Calculated properties

With r²SCAN+SOC, we obtain for PbVO3Cl (space group Pnma) a valence spin splitting of 0.00 meV, a valence spin splitting coefficient α of 0.00 eV Å, a conduction spin splitting of 0.00 meV and a conduction spin splitting coefficient α of 0.00 eV Å.
Calculations on triclinic Ga$_2$Rh$_4$Mg$_5$ (space group P-1) with r2SCAN yield a field gradient Vzz (Ga) of -4.60 ×10²¹ V/m², a field gradient's asymmetry (Ga) of 0.40, a quadrupole coupling size (Ga) of 19.0 MHz and a highest NQR line (Ga) of 9.76 MHz.
Calculations on rhombohedral Ga$_4$Ir$_2$RuMg (space group R-3m) with r2SCAN yield a states at the Fermi level per eV per atom of its element (Ru 4d) of 0.55, a states at the Fermi level per eV per atom of its element (Ir 5d) of 0.29, a states at the Fermi level per eV per atom of its element (Ga 4s) of 0.053 and a states at the Fermi level per eV per atom of its element (Ga 4p) of 0.13.
Calculations on Nb2Ta4Mo3 (space group P-3m1) with PBEsol yield a volume of 17 Å³/atom.
With r²SCAN+rVV10 with HSE06 band edges, we obtain for tetragonal AlInP$_2$(112) [zincblende (110)] grown on cubic antiperovskite Ca$_3$PN(110) a valence offset (film less substrate) of -1.17 eV and a conduction offset (film less substrate) of -0.60 eV.
With PBEsol, we obtain for cubic GaFeMnMo (space group F-43m) a formation energy of -0.1 eV/atom.
With the RPA on formation and cohesion (on r²SCAN's orbitals), we obtain for SnTi$_2$C MAX phase (space group P6$_3$/mmc) a cohesive energy by the RPA of 5.69 eV per atom.
Calculations on rhombohedral Ti$_3$Sc$_5$Mg$_4$S$_{16}$ (space group R-3m) with r2SCAN (remark: the magnetic order is undecided) yield a largest atomic moment of 0.81 μB, a magnetisation of 0.06 T and a lead of parallel spins over the best other order of 0.0 meV per magnetic atom.
Calculations on tetragonal Sr$_4$SbBiO (space group I4mm) with PBEsol yield an elastic Debye temperature of 233.6 K.
With r2SCAN, we obtain for orthorhombic RuSc (space group Imma) a resistivity times mean free path along worst axis of 15.7 ×10⁻¹⁶ Ω m².
Calculations on SrNi4Sb12 (space group Im-3) with r2SCAN yield a wavelength (dip in reflectance) of 420 nm and a reflectance (dip in reflectance) of 56 %.
With r2SCAN, we obtain for hexagonal Pt$_2$MgBa$_3$O$_9$ (space group P6$_3$/mmc) a vibrational free energy (50 K) of 55 meV/atom, a vibrational free energy (100 K) of 52 meV/atom, a vibrational free energy (200 K) of 39 meV/atom, a vibrational free energy (298 K) of 18 meV/atom, a vibrational free energy (600 K) of -86 meV/atom and a vibrational free energy (1000 K) of -280 meV/atom.